Compound	Symmetry	Method	Remark	Mixing energy relative to Mg2Si and Sr2Si in the Fm-3m structure [meV atom⁻¹]
SrMg3Si2	Pn-3m	Hartree-Fock	doubtful: it includes the strain energy of another functional's geometry	241.5